- Hf2PtSe3STe2 (Cm, monoclinic), +2% isotropic strain within the (001) plane: rVV10 softest optical mode frequency at q = 0 (negative if unstable) 40.67 1/cm
- Cu2FeO4 (Pm, monoclinic): r²SCAN+U occupation n_3d per Cu atom 9.1, barycentre of the filled part of the Cu 3d band referenced to the valence band edge E_v -4.26 eV, occupation n_3d per Fe atom 5.6, barycentre of the filled part of the Fe 3d band referenced to the valence band edge E_v -5.89 eV, occupation n_2p per O atom 5.1, barycentre of the filled part of the O 2p band referenced to the valence band edge E_v -3.26 eV
- YAg3Ni4O12 (Im-3): r²SCAN+U μ_0M 0.23 T, spin polarisation P(E_F) 100 %
- C12H12O2 (P2_1/c, monoclinic): r²SCAN+rVV10 V/N 8.4 Å³ per atom
- Pt2Zn (P2/m): DFT-r2SCAN real part of the dielectric function at 633 nm -8.3, imaginary part of the dielectric function at 633 nm 20
- Co2NiIrAl4 (R-3m): DFT-r2SCAN V_zz(Co) 0.10 ×10²¹ V/m², EFG asymmetry (Co) 0.01, absolute value of the nuclear quadrupole coupling constant of cobalt 1.00 MHz, highest NQR transition frequency for Co 0.215 MHz, V_zz(Ni) -1.58 ×10²¹ V/m², EFG asymmetry (Ni) 0.45
- CsLiAc2Se4 (Cmcm, orthorhombic): r²SCAN+rVV10 theoretical E_gap 2.22 eV
- ZrTe5 (Cmcm, orthorhombic), positive charge carriers (holes): HSE06 + spin-orbit coupling Seebeck coefficient S at T = 900 K and doping concentration 1e+18 cm⁻³ -48 μV/K, Seebeck coefficient S at T = 900 K and doping concentration 1e+20 cm⁻³ 135 μV/K
- SrZnAl3 (I4mm, tetragonal): DFT-r2SCAN V_zz(Sr) 2.25 ×10²¹ V/m², EFG asymmetry (Sr) 0.00, absolute value of the nuclear quadrupole coupling constant of strontium 16.6 MHz, highest NQR transition frequency for Sr 2.77 MHz, V_zz(Zn) -2.71 ×10²¹ V/m², EFG asymmetry (Zn) 0.00
- KPb2InBr6 (R3, rhombohedral): r²SCAN shifted to the HSE06 gap + spin-orbit coupling theoretical offset of the absorption onset above the band gap 0.09 eV, direct optical absorption onset E_onset at 10 μm⁻¹ 3.07 eV, absorption coefficient at 589 nm from direct transitions 0.00 per μm, maximum theoretical PV efficiency for a 0.5-micrometer-thick absorber (direct absorption only) 15.4 %
- CaHI (001)/HgCdTe2 (001) [zincblende (100)] interface: r²SCAN+rVV10 with HSE06 band edges valence band step from HgCdTe2 to CaHI -1.66 eV, conduction band step from HgCdTe2 to CaHI 1.82 eV
- C4H12CaO10 (P-1, triclinic), (010) surface plane, outermost layer H, subsurface H and H, from the bulk band edges: DFT-HSE06 surface ionization potential (IP) 6.48 eV
- Ba2PdAu2 (C2/m, monoclinic): DFT-r2SCAN reflectance at a wavelength of 450 nm 34 %, reflectance at a wavelength of 550 nm 38 %, reflectance at a wavelength of 633 nm 43 %, reflectance at a wavelength of 650 nm 44 %
- Cs2TlZrOF5 (I4mm): DFT-r2SCAN energy above the convex hull 27 meV/atom, cohesive energy of the solid 4.78 eV/atom, density 5.22 g/cm^3, heat of formation with spin-orbit effects included -3.128 eV/atom
- Be6SiO8 (I-42m, tetragonal): DFT-r2SCAN V/N 7.5 Å³ per atom
- Tl2Pb2Se3 (C2/m): r²SCAN shifted to the HSE06 gap + spin-orbit coupling theoretical offset of the absorption onset above the band gap 0.58 eV, direct optical absorption onset E_onset at 10 μm⁻¹ 1.50 eV, absorption coefficient at 589 nm from direct transitions 45 per μm, maximum theoretical PV efficiency for a 0.5-micrometer-thick absorber (direct absorption only) 9.5 %
- Bi6ZnO7(PO4)2 (C2, monoclinic), Bi_{i} defect: r²SCAN with HSE06 band edges (remark: further charges may be stable) triple donor level (3+/2+) above E_v 2.34 eV, triple donor level (3+/2+) below E_c 1.72 eV, double donor level (2+/+) above E_v 3.08 eV, double donor level (2+/+) below E_c 0.98 eV
- MnP2O7 (P2_1, monoclinic), absolute temperature 300 K: r²SCAN+U percentage ratio of third-order to harmonic forces under classical thermal sampling 13, % of heat-carrying phonon scattering from 4ph processes 19, tunnelling contribution as a percentage of thermal conductivity 6
- CaYMn2O6 (Pmn2_1, orthorhombic): r²SCAN+U μ_0M 0.76 T, spin polarisation P(E_F) 100 %
- Ba3Bi2 (P-3m1, trigonal): r²SCAN+rVV10 shifted to the HSE06 gap theoretical offset of the absorption onset above the band gap 0.30 eV, direct optical absorption onset E_onset at 10 μm⁻¹ 1.35 eV, absorption coefficient at 589 nm from direct transitions 23 per μm, maximum theoretical PV efficiency for a 0.5-micrometer-thick absorber (direct absorption only) 14.9 %
- Zr3Ni (Pnma, orthorhombic): DFT-r2SCAN spectral width of the indefinite-permittivity range 0.00 eV, average interband ε₂ between 800 and 2500 nm 53
- Co2AsP (P21/m), (011) surface: DFT-r2SCAN work function φ 5.05 eV
- Ti9Se2 (Pbam, orthorhombic), inner-shell 3d electrons of Se atoms, reference: 2H-NbSe2, in space group 194: DFT-r2SCAN XPS binding energy referenced to E_F 55.50 eV, XPS chemical shift 2.40 eV, initial-state contribution to the core-level shift 2.16 eV, screening contribution to the core-level shift 0.25 eV
- Zn4InGaO7 (P6_3/mmc, hexagonal): r²SCAN, harmonic upper limit of the r2SCAN phonon spectrum 679 1/cm, ω_min at cell-doubling q-points (r2SCAN, negative if imaginary) 14 1/cm, ratio of upper to lower edge energy of the lowest-energy phonon gap with the r2SCAN meta-GGA (taken as 1 if gapless) 1, r2SCAN rms vibrational amplitude of In per Cartesian direction at 0 K 0.033 Å, In phonon band center from r2SCAN 176 1/cm, r²SCAN average force constant of indium 271 N/m
- β-Ga2O3 (001)/Cr3Ge interface: DFT-r2SCAN interface energy E_int 2.06 J/m^2
- Pt7Al3O6 (P-3m1, trigonal): DFT-r2SCAN net magnetic moment μ 0.00 Bohr magnetons per atom
- La4AgTe3 (P2/c, monoclinic): r²SCAN+rVV10 density 6.56 g/cm^3, E_hull (compound itself excluded from the hull) 39 meV/atom, cohesive energy of the solid 4.85 eV/atom, total DOS at the Fermi energy 0.82 per eV per atom
- Pt5Zn2Al (Pbam, orthorhombic): DFT-r2SCAN density of states at the Fermi energy 0.38 per eV per atom
- Mg11Ga18S36 (P1, triclinic): DFT-HSE06 theoretical E_gap 3.67 eV
- Na3IrHg2Sn3 (P-62m, hexagonal): DFT-r2SCAN V/N 23.0 Å³ per atom
- IrCo3 (Imm2, orthorhombic), +0.8% isotropic strain within the (001) plane: DFT-r2SCAN net magnetic moment μ 1.45 Bohr magnetons per atom
- rock-salt LaS (Fm-3m, cubic): vdW-DF-cx shear modulus of a randomly oriented polycrystal 42.2 GPa, E (polycrystalline average) 109 GPa, aggregate Poisson's ratio 0.296, elastic stiffness coefficient c11 222 GPa, elastic stiffness coefficient c12 23.0 GPa, elastic stiffness coefficient c13 23.0 GPa